{"formula": "TcMn6Os", "sg": "P-6m2", "case": "double counting: fixed, kelvin: 600", "xc": "PBEsol+DMFT at 600 K with a fixed double counting", "proportion of states on the magnetic ions at the poorer edge of the DMFT band gap, defined as 0 if the gap is absent or set by a broad band [%]": 0.00}